First-principles data

| compound | space group | system | method | remark | effective mass of electrons [m_e] |
|---|---|---|---|---|---|
| K2Mg3P4Si | #21 | - | DFT (PBEsol) | - | 0.47 |
| InCmCl6 | #5 | - | r2SCAN+rVV10 | - | 1.50 |
| BeS2Zn | #8 | - | SG4 | doubtful | 0.40 |
| LaO4Ta | #61 | +2.4% biaxial strain parallel to (001) | r2SCAN+SOC | - | 0.80 |
| C8H16N2S4 | P21/c | - | r2SCAN+rVV10 | - | 4.70 |
| Cl6IrLi2Na | #146 | - | r2SCAN meta-GGA | - | 5.20 |
| Mn2O7P2 | #14 | - | PBEsol+U | - | 0.45 |
| AlCsGeO4 | #44 | - | r2SCAN meta-GGA | - | 0.43 |
| BaO3Te | #14 | - | r2SCAN meta-GGA | - | 1.60 |
| Bi2S6SnSr | #146 | - | r2SCAN+rVV10 | - | 1.50 |
| CaYAuTe3 | Pnma | - | r2SCAN+rVV10 | - | 0.53 |
| Br6KRb2Sc | #12 | - | r2SCAN+rVV10 | - | 6.80 |
| S5SrZn4 | #12 | - | HLE16 | - | 0.46 |
| Rb2SiH5F | I4mm | - | BEEF-vdW | - | 0.60 |
| AuCuRb2Se2 | #12 | - | TASK | - | 0.44 |
| Ag2CdSnTe4 | #121 | - | r2SCAN+rVV10 | - | 0.05 |